## cubic NiAlP [F-43m, cubic]
BLYP results
unit cell volume (Z = 4): 174.6 Å³

## t-Te
PBE+D3(BJ) results
unit cell volume: 96.22 Å³
number of atoms in the cell: 3

## tetragonal Cu5Ag3 [I4/mmm, tetragonal]
PET-MAD-S 1.6 (machine-learned potential) results
cell volume: 219.9 Å³
number of formula units Z: 2

## orthorhombic ordered GaAs0.25Sb0.75 [Pmm2, orthorhombic]
DFT-PBEsol results
volume of the conventional unit cell: 216.2 Å³
number of atoms in the cell: 8